DFT results

Calculations on CrMoCl6 [R3] with r2SCAN+U yield a cell volume (hexagonal axes, 24 atoms) of 558.5 Å³.
With r2SCAN+rVV10, we obtain for C10H9ClN4S [P-1] a unit cell volume of 544.5 Å³ and a number of formula units Z of 2.